Crystal  Space group  System  Theory  Remark  Result
MgHg4Se2Te3  I-4m2, tetragonal  -  SevenNet-0 (machine-learned potential)  -  average volume per atom 33.6 A^3/atom
RbAu(IO3)4  C2, monoclinic  for T = 300 K  DFT-r2SCAN  -  median speed of the phonons responsible for heat conduction along the hardest heat-flow direction 1.0 km s⁻¹; median phonon scattering time for heat-carrying modes in the direction of poorest heat conduction 8.8 ps
Ti3MoPd2  P-3m1, trigonal  under an applied pressure of 8 GPa  BEEF-vdW  -  DOS near E_F (about ±0.4 eV) 1.011 states/eV per atom
MgAlHf2N4  P4/mmm  -  DFT-r2SCAN  -  shear modulus 180 GPa; Young modulus 434 GPa
Zr3S2Se4  -  neutral Se vacancy (site 2 of 2) in a sheet, 27 atoms per supercell  DFT-r2SCAN  doubtful  vacuum work function 4.92 eV
Fe-langasite Sr3Fe3TaSi2O14  -  -  r²SCAN+U and HSE06  -  elastic stiffness constant C11 133 GPa; elastic stiffness constant C12 73.3 GPa; elastic stiffness constant C13 73.0 GPa; elastic stiffness constant C33 194 GPa; elastic stiffness constant C44 43.0 GPa; elastic stiffness constant C14 -7.8 GPa
GeSb2Se4  R3m  holes  r²SCAN with spin–orbit coupling  The undoped crystal's own electrons and holes change the coefficient by 10 μV/K or more up to 10¹⁹ per cm³ at 300 K, up to 10²⁰ at 600 K and up to 10²⁰ at 900 K, and the second set's often at heavier doping and lower temperature too. Those values, of which some even have their sign reversed, hang on the gap, and on giving electrons and holes the same relaxation time. r2SCAN usually makes a gap too narrow. HSE06 gives these bands a gap of 0.08 eV  thermopower at 600 K for a doping level of 1e+18 cm⁻³ 36 μV/K; thermopower at 600 K for a doping level of 1e+19 cm⁻³ 78 μV/K; thermopower at 600 K for a doping level of 1e+20 cm⁻³ 136 μV/K; thermopower at 600 K for a doping level of 1e+21 cm⁻³ 51 μV/K
BaSr2MnS4  Cmcm, orthorhombic  -  r²SCAN+rVV10 and HSE06  has imaginary modes  high-frequency dielectric constant 4.51; refractive index 2.12; Δn 0.028; below-gap reflectance 0.130; electronic polarizability volume 27.5 Å³ per formula unit; highest polar LO phonon frequency 356 1/cm
YPS4  I41/acd  -  DFT-r2SCAN  -  shear modulus 24.9 GPa; Young modulus 62.9 GPa; ν 0.26; ρ 2.99 g cm⁻³; K 44.1 GPa; universal anisotropy factor A_U 0.24
CsErZnTe3  Cmcm, orthorhombic  -  r²SCAN+rVV10  -  barycentre of the filled part of the Te 5s band referenced to the valence band edge E_v -10.68 eV; 5p orbital population per Te atom (occupied states) 4.9; barycentre of the filled part of the Te 5p band referenced to the valence band edge E_v -2.00 eV
PdTe2 on GaN(000-1)  -  -  r²SCAN with HSE06 band edges  this method failed its lab check  barrier height Φ_Bn 2.05 eV; barrier height Φ_Bp 1.10 eV
ordered SnSe0.5S1.5  Pm, monoclinic  -  r²SCAN+rVV10  -  elastic stiffness constant C11 27.5 GPa; elastic stiffness constant C12 11.4 GPa; elastic stiffness constant C13 11.6 GPa; elastic stiffness constant C22 128 GPa; elastic stiffness constant C23 34.4 GPa; elastic stiffness constant C33 128 GPa